Simulation summary

Formula; Symmetry; Theory; Result
Tl2HgGeTe4; I-42m, No. 121; r2SCAN+rVV10; cell volume (Z = 2) 505.0 Å³
MgNb2Rh3; P4/mmm, No. 123; r2SCAN+rVV10; "cell volume (Z = 1) 91.64 Å³; volume per atom 15.27 Å³"
LaSc3O6; R-3, No. 148; MACE-MPA-0 (machine-learned potential); "volume of the unit cell (hexagonal axes) 429.1 Å³; number of formula units Z 3"
cubic PbZrO3; -; PBE+U; volume of the unit cell (5 atoms) 73.37 Å³